At the r2SCAN level, the (101) K2GeSe3 surface (space group P-1) shows an adsorption energy of whole CH4 in r2SCAN of -0.11 eV. At the r2SCAN level, the (110) surface of Nd3Au3Sb4 (space group I-43d) shows an adsorption energy of whole CH4 in r2SCAN of -0.27 eV.